Calculated properties

[HSE06 + SOC] NASICON-type NaSn2(PO4)3 (#148), conduction electrons: absolute Seebeck coefficient S(T = 300 K) at doping level N = 1e+18 cm⁻³ = -403 μV/K, absolute Seebeck coefficient S(T = 300 K) at doping level N = 1e+19 cm⁻³ = -213 μV/K, absolute Seebeck coefficient S(T = 300 K) at doping level N = 1e+20 cm⁻³ = -69 μV/K
[r2SCAN with HSE06 band edges] 3C-aluminium nitride, beryllium-for-aluminum substitution (remark: further charges may be stable): zero-phonon line for electron capture in charge state 0 = 2.99 eV, structural relaxation energy after a defect of charge 0 captures an electron = 1.14 eV, ⟨ħω⟩ (e⁻ capture, initial q = 0) = 64 meV, lower limit of the Huang-Rhys parameter for electron capture at q = 0 = 17.9, classical ΔE_b for nonradiative electron capture at charge 0 = 0.75 eV, emission peak energy for radiative electron capture in charge state 0 = 1.85 eV
[DFT-r2SCAN] La2Cr2Ge2N (#12): formation energy = -0.82 eV/atom
[r2SCAN+U] pyr-iron trifluoride, at 600 K: median mean free path Λ of thermal energy carriers = 13 nm, v_median of heat-carrying phonons = 3.1 km s⁻¹, median lifetime of heat-carrying phonons = 4.0 ps
[r2SCAN+rVV10] sodium lead bismuth oxide (NaPbBiO3) (#11): distance to the convex hull = 48 meV/atom, cohesive energy (E_coh) = 3.95 eV/atom, density = 7.92 g/cm³, DFT+SOC formation energy = -1.287 eV/atom
[r2SCAN+rVV10] tetragonal CuGaS2 (110) with a hexagonal LaGa2 (0001) overlayer: shortest interatomic distance across the interface = 2.80 Å, interface dipole barrier = -1.47 eV
[r2SCAN with HSE06 band edges] Ni2Si on 6H-SiC(0001) (remark: this method failed its lab check): n-type Schottky barrier = 1.39 eV, p-type Schottky barrier = 1.52 eV [lab value: Ni2Si on SiC (4H): Schottky barrier for holes 0.75 eV (1e+20 carriers per cm³, annealed ohmic contact, Al-implanted p-type (Al concentration given), thermionic field emission fit, contact resistivity vs temperature); Ni2Si on SiC (6H): Schottky barrier for electrons 1.3 eV (film, low-doped n-type)]
[r2SCAN+D3(BJ)] strontium calcium cadmium iodide (SrCaCdI6) (#149): directionally averaged hole effective mass (harmonic mean) = 0.784 m_0, Γ-point frequency of the computational cell's topmost phonon branch = 179.7 1/cm, mixing enthalpy with respect to P-31m Ca2CdI6 and P-31m Sr2CdI6 = 1.611 meV/atom
[DFT-r2SCAN] CuAl2-type Zr2Fe: bulk modulus K = 102 GPa
[r2SCAN+rVV10 with HSE06 band edges] P6/mmm YGa2(0001) on 6H SiC(0001)B (remark: this method failed a lab check: a barrier's change between two metals on one substrate): n-type Schottky barrier = 0.928 eV, p-type Schottky barrier = 1.99 eV
[DFT-r2SCAN] sodium tungsten nitride (Na3WN3) (#9): 11 component of the elastic stiffness tensor in Voigt notation = 89.8 GPa, 12 component of the elastic stiffness tensor in Voigt notation = 48.7 GPa, 13 component of the elastic stiffness tensor in Voigt notation = 32.8 GPa, 22 component of the elastic stiffness tensor in Voigt notation = 86.9 GPa, 23 component of the elastic stiffness tensor in Voigt notation = 29.9 GPa, 33 component of the elastic stiffness tensor in Voigt notation = 122 GPa
[DFT (LDA)] ScPd14Au intermetallic (#123): average DOS within approximately ±0.4 eV of the Fermi level = 1.374 states/eV per atom